DFT results

DyCrB4 (space group Pbam)
functional: r²SCAN+rVV10
theoretical density: 7.32 g/cm^3
decomposition energy (negative if stable): -121 meV/atom
Fermi-level density of states: 0.04 per eV per atom

NaV3O8 (space group C2/c)
functional: r²SCAN+U
theoretical density: 3.92 g/cm^3
decomposition energy (negative if stable): 56 meV/atom

cubic TaIrBa2O6 (space group Fm-3m, cubic)
functional: r²SCAN
theoretical density: 9.24 g/cm^3
decomposition energy (negative if stable): 15 meV/atom
cohesive energy (E_coh): 6.29 eV atom⁻¹

monoclinic NaLiN2O6 (space group Pc, monoclinic)
functional: r²SCAN
theoretical density: 2.34 g/cm^3
decomposition energy (negative if stable): 12 meV/atom

hexagonal BeTa2B6 (space group P6/mmm, hexagonal), non-spin-polarized
functional: r²SCAN
theoretical density: 9.32 g/cm^3
cohesive energy (E_coh): 6.74 eV atom⁻¹
Fermi-level density of states: 0.15 per eV per atom

Cs2GaAlH4 (space group Amm2)
functional: r²SCAN
theoretical density: 3.30 g/cm^3
decomposition energy (negative if stable): 14 meV/atom
cohesive energy (E_coh): 2.44 eV atom⁻¹

orthorhombic antimony trifluoride (space group Ama2, orthorhombic)
functional: r²SCAN+rVV10
theoretical density: 4.78 g/cm^3
decomposition energy (negative if stable): -79 meV/atom
cohesive energy (E_coh): 3.87 eV atom⁻¹
measured: density 4.379 g/cm³ (orthorhombic, 294 K), cohesive energy 3.66 eV per atom (heats of formation)

trigonal CrTlSe2 (space group P-3m1, trigonal)
functional: r²SCAN+rVV10
theoretical density: 7.39 g/cm^3
cohesive energy (E_coh): 3.60 eV atom⁻¹
Fermi-level density of states: 0.053 per eV per atom

triclinic PBr2Cl (space group P-1, triclinic)
functional: r²SCAN+D4
theoretical density: 2.97 g/cm^3
decomposition energy (negative if stable): 8 meV/atom

tetragonal MgBa2F6 (space group I4/mmm, tetragonal)
functional: r²SCAN
theoretical density: 5.15 g/cm^3
decomposition energy (negative if stable): 6 meV/atom
cohesive energy (E_coh): 5.30 eV atom⁻¹

tetragonal SnRh3 (space group I4/mmm, tetragonal)
functional: r²SCAN
theoretical density: 11.77 g/cm^3
decomposition energy (negative if stable): -9 meV/atom
cohesive energy (E_coh): 5.18 eV atom⁻¹
Fermi-level density of states: 0.64 per eV per atom

trigonal Al3RhNi2 (space group P-3m1, trigonal)
functional: r²SCAN
theoretical density: 6.76 g/cm^3
decomposition energy (negative if stable): 44 meV/atom
cohesive energy (E_coh): 5.05 eV atom⁻¹
Fermi-level density of states: 0.53 per eV per atom

CsAgC2 (space group P42/mmc)
functional: r²SCAN
theoretical density: 3.63 g/cm^3
decomposition energy (negative if stable): 360 meV/atom
cohesive energy (E_coh): 4.38 eV atom⁻¹

hexagonal BaLiSb (space group P63/mmc, hexagonal)
functional: GGA-PBE
theoretical density: 4.58 g/cm^3
decomposition energy (negative if stable): -89 meV/atom
cohesive energy (E_coh): 3.03 eV atom⁻¹

trigonal ReTh3Si4Cl (space group P-3m1, trigonal)
functional: r²SCAN+rVV10
theoretical density: 8.50 g/cm^3
decomposition energy (negative if stable): 107 meV/atom
cohesive energy (E_coh): 6.16 eV atom⁻¹
Fermi-level density of states: 0.67 per eV per atom

rhombohedral Cs3P2Br9 (space group R3m, rhombohedral)
functional: r²SCAN+rVV10
theoretical density: 4.27 g/cm^3
cohesive energy (E_coh): 2.76 eV atom⁻¹

hexagonal HfAgNaF6 (space group P-6, hexagonal)
functional: r²SCAN
theoretical density: 6.63 g/cm^3
cohesive energy (E_coh): 4.94 eV atom⁻¹

Hf3Ni2Rh3B (space group P-62m)
functional: r²SCAN
theoretical density: 12.70 g/cm^3
decomposition energy (negative if stable): 12 meV/atom
cohesive energy (E_coh): 6.48 eV atom⁻¹
Fermi-level density of states: 0.30 per eV per atom

tetragonal Pd3Li4H3 (space group P4/mmm, tetragonal)
functional: r²SCAN
theoretical density: 5.56 g/cm^3
decomposition energy (negative if stable): 9 meV/atom
cohesive energy (E_coh): 2.99 eV atom⁻¹
Fermi-level density of states: 0.14 per eV per atom

orthorhombic Bi2PdK2 (space group Cmcm, orthorhombic)
functional: r²SCAN+rVV10
theoretical density: 6.00 g/cm^3
cohesive energy (E_coh): 2.73 eV atom⁻¹

triclinic WNiHg2O6 (space group P1, triclinic)
functional: r²SCAN
theoretical density: 8.43 g/cm^3
decomposition energy (negative if stable): 98 meV/atom
cohesive energy (E_coh): 4.32 eV atom⁻¹

cubic PdMgLi2 (space group Fm-3m, cubic)
functional: r²SCAN
theoretical density: 3.95 g/cm^3
decomposition energy (negative if stable): 74 meV/atom
cohesive energy (E_coh): 2.53 eV atom⁻¹
Fermi-level density of states: 0.35 per eV per atom

tetragonal GaVNb2 (space group P42/mmc, tetragonal)
functional: GGA-PBE
theoretical density: 7.80 g/cm^3
cohesive energy (E_coh): 5.63 eV atom⁻¹
Fermi-level density of states: 1.36 per eV per atom

monoclinic EuSr3O4 (space group C2/m, monoclinic)
functional: r²SCAN
theoretical density: 5.87 g/cm^3
decomposition energy (negative if stable): 16 meV/atom
cohesive energy (E_coh): 5.34 eV atom⁻¹
Fermi-level density of states: 0.18 per eV per atom